{"compound": "In3PO4", "space_group": "P6_3", "system": "point defect H_{i}", "method": "r2SCAN with HSE06 band edges", "transition level ε(+/−) measured from the VBM [eV]": 0.52, "transition level ε(+/−) measured down from the CBM [eV]": 0.66}
{"compound": "(NO)(BF4)", "space_group": "Pnma", "method": "HSE06+D3", "atomic volume [Å³/atom]": 12}
{"compound": "Y2Au3Zn4Al", "space_group": "P-4m2", "method": "r2SCAN meta-GGA", "imaginary part of the interband dielectric function at 0.5 eV": 99, "imaginary part of the interband dielectric function at 0.75 eV": 46, "imaginary part of the interband dielectric function at 1 eV": 29, "imaginary part of the interband dielectric function at 1.25 eV": 17, "imaginary part of the interband dielectric function at 1.5 eV": 12, "imaginary part of the interband dielectric function at 2 eV": 8.6}
{"compound": "C12H8O14Sr2", "space_group": "P-1", "method": "r2SCAN+rVV10", "first-neighbor distance r(H–O) [Å]": 0.97, "first-neighbor distance r(H–C) [Å]": 1.08, "first-neighbor distance r(C–O) [Å]": 1.23, "distance between nearest carbon atoms [Å]": 1.39, "first-neighbor distance r(Sr–O) [Å]": 2.49}
{"compound": "Dy2CuGe4O12", "space_group": "P-1", "method": "r2SCAN meta-GGA", "K/μ": 2.33, "longitudinal sound velocity [km s⁻¹]": 5.29, "transverse sound velocity [km s⁻¹]": 2.77, "Debye velocity [km s⁻¹]": 3.09, "Debye temperature θ_D [K]": 390, "minimum lattice thermal conductivity [W m⁻¹ K⁻¹]": 1.1}
{"compound": "Ba3MoO6", "space_group": "P21/c", "system": "holes", "method": "HSE06 with spin–orbit coupling", "remark": "The holes are so heavy that they may hop rather than move in bands, which the calculation assumes", "peak thermoelectric power factor per relaxation time at room temperature [×10¹⁰ W/(m K² s)]": 13, "peak thermoelectric power factor per relaxation time at 600 K [×10¹⁰ W/(m K² s)]": 14}
{"compound": "Gd2Cr15Fe2", "space_group": "R-3m", "method": "PBE+U", "a [Å]": 8.340, "lattice parameter c [Å]": 12.92}
{"compound": "Eu3TaO6", "space_group": "R-3", "method": "r2SCAN meta-GGA", "bulk resistivity times mean free path along the axis where the product is largest [×10⁻¹⁶ Ω m²]": 147, "transport spin polarization [%]": 100}
{"compound": "CoNi4", "space_group": "R-3m", "method": "r2SCAN meta-GGA", "shear modulus [GPa]": 106, "Young modulus [GPa]": 274, "Poisson's coefficient ν": 0.29, "density [g/cm3]": 9.24, "bulk modulus [GPa]": 221, "universal anisotropy index A^U": 0.97}
{"compound": "Mg2GaCrN4", "space_group": "Pmn2_1", "method": "HSE06 hybrid DFT", "computed min. direct gap [eV]": 2.14}
{"compound": "AlTa3S6", "space_group": "P6_3/mcm", "method": "HSE06 hybrid DFT", "computed energy band gap [eV]": 0.1}
{"compound": "FrCe(SO4)2", "space_group": "P-3", "method": "r2SCAN+U shifted to the HSE06 gap", "refractive index perpendicular to the c axis at 589 nm": 1.53, "refractive index n_c at 589 nm": 1.54}
{"compound": "Ag2Au5Al3", "space_group": "C2/c", "method": "r2SCAN meta-GGA", "PDOS(E_F) of silver 4d orbitals per eV per atom of Ag": 0.050, "PDOS(E_F) of gold 5d orbitals per eV per atom of Au": 0.062, "PDOS(E_F) of aluminum 3p orbitals per eV per atom of Al": 0.29}
{"compound": "Rb3K(TeO3)2", "space_group": "P-3m1", "method": "r2SCAN meta-GGA", "self-trapped electron level depth [eV]": 1.55, "self-trapping energy E_ST for electrons [eV]": 0.55, "depth of the self-trapped electron level on Te [eV]": 1.55}
{"compound": "AgCu2PS4", "space_group": "Pmn2_1", "system": "(230) slab", "method": "r2SCAN meta-GGA", "remark": "perhaps lowered by a distortion", "E_surf [J/m²]": 0.3}
{"compound": "Ag2PtF6", "space_group": "R-3", "system": "p-type transport", "method": "HSE06 with spin–orbit coupling", "remark": "The holes are so heavy that they may hop rather than move in bands, which the calculation assumes", "thermopower S with 1e+18 carriers/cm³ at room temperature [μV/K]": 842, "thermopower S with 1e+19 carriers/cm³ at room temperature [μV/K]": 644, "thermopower S with 1e+20 carriers/cm³ at room temperature [μV/K]": 445, "thermopower S with 1e+21 carriers/cm³ at room temperature [μV/K]": 246}